First-principles data

CaCl₂ (Fm3̄m) was studied in DFT (r2SCAN), where its minimum directional electron effective mass equals 0.83 m_e, its electron effective mass in the heaviest direction equals 0.83 m_e, its energy of the next band above the CBM at the same k-point, relative to the CBM equals 1.45 eV, its minimum CB to CB+1 separation ΔE_min around the CBM equals 1.26 eV, its absolute CBM offset between spin channels equals 0.00 eV and its minimum eigenvalue of the hole effective-mass tensor equals 1.00 m_e.